Compound	Symmetry	Method	Result
NaCu3S2	No. 166	r²SCAN	conventional cell volume (hexagonal axes, Z = 3) 293.3 Å³; volume per atom 16.29 Å³
Sc4GaTe2	No. 140	GGA-PBE	conventional cell volume 664.4 Å³; number of atoms in the cell 28
Zr36WAl17C18	P-6m2	GGA-PBEsol	conventional cell volume (72 atoms) 1215 Å³; volume per atom 16.87 Å³
Sc2Se	I4/mmm	GGA-PBEsol	conventional cell volume 225.0 Å³; number of atoms in the cell 12
Li2Ti3Pd2AuInAl2	No. 156	B3LYP	conventional cell volume (11 atoms) 202.9 Å³
Sb (antimony)	No. 74	r²SCAN+D3(BJ)	conventional cell volume 121.3 Å³; number of atoms in the cell 4; volume per atom 30.33 Å³
NaBiSSe	No. 160	SCAN+rVV10	conventional cell volume (hexagonal axes) 297.2 Å³; number of formula units Z 3; volume per atom 24.77 Å³
HfVSe4	P21/c	GGA-PBEsol	conventional cell volume (Z = 2) 255.8 Å³; volume per atom 21.32 Å³
LiMnRe3O12	No. 6	PBE+U	conventional cell volume (17 atoms) 400.4 Å³
NbN (niobium nitride)	No. 225	WC	conventional cell volume (Z = 4) 83.95 Å³; volume per atom 10.49 Å³
SbClF3	No. 6	r²SCAN+rVV10	conventional cell volume 186.0 Å³; number of formula units Z 2
Sr2SbBr	No. 141	HSE	conventional cell volume (16 atoms) 589.3 Å³
Ti2Ag	I4/mmm	r²SCAN+D3(BJ)	conventional cell volume (Z = 2) 100.2 Å³; volume per atom 16.70 Å³
RbCdIrCl6	No. 149	TM	conventional cell volume 263.5 Å³; number of formula units Z 1
Cd4SSeTe2	No. 82	GGA-PBEsol	conventional cell volume 477.0 Å³; number of formula units Z 2
Fe2BeP	Fm-3m	r²SCAN	conventional cell volume (16 atoms) 144.2 Å³
MgMn3CrO8	No. 8	r²SCAN+U	conventional cell volume (Z = 2) 284.4 Å³
RbHTeOF4	No. 15	r²SCAN	conventional cell volume (64 atoms) 1053 Å³
Nb5S2	I4/mmm	r²SCAN+D4	conventional cell volume 241.2 Å³; number of formula units Z 2; volume per atom 17.23 Å³
Sn4Se3S	No. 5	GGA-PBEsol	conventional cell volume 415.1 Å³; number of atoms in the cell 16
CoC4N2H8O4	C2/m	r²SCAN+D3(BJ)	conventional cell volume 323.5 Å³; number of atoms in the cell 38
CoAu2CdZn4	No. 166	MACE-MPA-0 (machine-learned potential)	conventional cell volume (hexagonal axes, 24 atoms) 372.5 Å³
Li3MnO2F2	Cc	r²SCAN+U	conventional cell volume 551.0 Å³; number of atoms in the cell 64; volume per atom 8.610 Å³
ZrTa2Os2Ir	No. 74	r²SCAN	conventional cell volume 397.0 Å³; number of atoms in the cell 24